According to r2SCAN, V2In in I4/mmm (-1.5% uniaxial strain along [001]) has a room-temperature resistivity of 16.4 μΩ-cm.